Simulation summary

r2SCAN+rVV10 run on lanthanum cobalt telluride (La3CoTe) in P63/m finished: magnetisation = 0.23 T, spin polarisation at Fermi level = -25 %
hybrid DFT (HSE06) run on Zn2GaPN4 in I-4, interstitial N finished: transition level above valence band (+2/+1) = 0.60 eV, transition level below conduction band (+2/+1) = 3.29 eV, transition level above valence band (+1/0) = 1.83 eV, transition level below conduction band (+1/0) = 2.05 eV, transition level above valence band (0/-1) = 2.70 eV, transition level below conduction band (0/-1) = 1.18 eV
r2SCAN shifted to the HSE06 gap run on sodium boride (NaB15) in I212121 finished: refractive index at long wavelengths = 2.87, electronic permittivity = 8.22, refractive index at 589 nm = 3.05, birefringence at long wavelengths = 0.216, birefringence at 589 nm = 0.302, onset of direct absorption at 1 per μm = 2.88 eV
HSE06+SOC run on Bi2SiO5 in Cmc21, mobile holes (h⁺) finished: Seebeck coefficient at 600 K (doping 1e+18 per cm³) = 693 μV/K, Seebeck coefficient at 600 K (doping 1e+19 per cm³) = 495 μV/K, Seebeck coefficient at 600 K (doping 1e+20 per cm³) = 301 μV/K, Seebeck coefficient at 600 K (doping 1e+21 per cm³) = 132 μV/K
DFT (r2SCAN) run on magnesium cadmium beryllium sulfide (Mg2Cd5Be3S10) in I-4, (101) surface (remark: may be polar) finished: surface energy = 0.81 J/m²
DFT (r2SCAN) run on Lu5Rh4Ge10 in P4/mbm finished: volume = 18.4 Å³ per atom
hybrid DFT (HSE06) run on PbTi2GeW2O12 in Pc finished: computed least direct gap = 2.65 eV
hybrid DFT (HSE06) run on boron subarsenide (B6As) finished: electronic permittivity = 7.13, refractive index = 2.67, birefringence = 0.030, reflectance below the gap = 0.207, electronic polarisability = 10.3 Å³ per formula unit
r2SCAN+U run on calcium nickel osmium oxide (Ca2NiOsO6) in P21/c finished: states at the Fermi level per eV per atom of its element (Ca 3d) = 0.031, states at the Fermi level per eV per atom of its element (Ni 3d) = 0.059, states at the Fermi level per eV per atom of its element (Os 5d) = 1.08, states at the Fermi level per eV per atom of its element (O 2p) = 0.19
r2SCAN+rVV10 run on K5AuP2 in P63/mmc finished: field gradient Vzz (P) = 2.61 ×10²¹ V/m², field gradient's asymmetry (P) = 0.00
hybrid DFT (HSE06) run on lead cadmium tin selenide (Pb2CdSnSe4) in P2/m finished: computed band gap = 0.00 eV
DFT (r2SCAN) run on Sc2PdAl3 intermetallic in P63/mmc finished: unscreened plasma energy of free electrons = 2.90 eV, least unscreened plasma energy over polarisations = 2.56 eV, lowest plasmon = 15.97 eV, plasmonic quality −ε1/ε2 at 633 nm = 0.13, sunlight absorbed by an opaque piece = 43 %, daylight through a 10 nm film = 27 %
DFT (r2SCAN) run on Sr3Au9Ga2 intermetallic in Immm finished: plasma frequency = 4.28 eV, rms Fermi velocity = 6.84 ×10⁵ m/s, resistivity times mean free path = 19.6 ×10⁻¹⁶ Ω m², lowest plasma frequency = 3.79 eV, highest plasma frequency = 5.09 eV, resistivity times mean free path along best axis = 14.4 ×10⁻¹⁶ Ω m²
DFT (r2SCAN) run on Ho3Au3Sb4 in I-43d (remark: 4f levels left out) finished: energy above hull = 0.0 meV/atom, density = 10.92 g/cm³, formation energy with spin-orbit coupling = -0.916 eV/atom
hybrid DFT (HSE06) run on Ti5Co intermetallic in P63/mmc, (10-10) surface, 9.4-Å-thick slab finished: density of states within about 0.2 eV of the Fermi level = 0.732 states/eV per atom
DFT (r2SCAN) run on yttrium carbide (Y4C3) in I-43d finished: electronic permittivity = 13.7, ionic permittivity = 67.9, refractive index = 3.71, birefringence = 0.000, reflectance below the gap = 0.331, electronic polarisability = 23.6 Å³ per formula unit
DFT (r2SCAN) run on UGeTe in I4/mmm finished: electrons per atom (filled shells, U 6d) = 2.7, electrons per atom (filled shells, U 5f) = 2.9, band centre from the Fermi level (filled shells, U 5f) = -0.64 eV, electrons per atom (filled shells, Ge 4s) = 1.4, band centre from the Fermi level (filled shells, Ge 4s) = -7.88 eV, electrons per atom (filled shells, Ge 4p) = 2.5
DFT (r2SCAN) run on tetragonal perovskite PbTiO3, (100) biaxial strain, ε = +2% finished: density = 7.413 g/cm³, mean distance to the nearest neighbour = 1.981 Å, shortest distance from O to its first shell of neighbours = 1.734 Å, longest distance from O to its first shell of neighbours = 2.013 Å, strain normal to the (100) plane = -1.466 %; vs experimental value: unstrained PbTiO3 (P4mm): density = 7.94 g/cm³
DFT (r2SCAN) run on scandium nickel antimonide (Sc6NiSb2) in P-62m finished: log moment slope with log volume = 0.52, hydrostatic bulk modulus = 78.3 GPa
r2SCAN+rVV10 run on rubidium strontium uranium sulfide (Rb2SrU2S7) in I4/mmm finished: sizes of spin moments (with spin-orbit coupling, U) = 1.05 μB
hybrid DFT (HSE06) run on baddeleyite (ZrO2), La–Ti complex (La(Zr)–Ti(Zr)) finished: transition level above valence band (0/-1) = 0.99 eV, transition level below conduction band (0/-1) = 4.22 eV, transition level above valence band (-1/-2) = 4.09 eV, transition level below conduction band (-1/-2) = 1.12 eV
hybrid DFT (HSE06) run on ScPS4 in P21/c finished: computed band gap = 2.77 eV
r2SCAN with HSE06 band edges run on LaAs2 in Cc, C on As's site, site 4a at 0.2 0.38 0.1, in the growth that favours it most finished: formation energy with Fermi level at valence band top (charge -1) = 4.33 eV
DFT (r2SCAN) run on Na3SiB3O8 in P-4 finished: density = 2.99 g/cm³, energy above competing phases = 87 meV/atom, cohesive energy = 5.76 eV/atom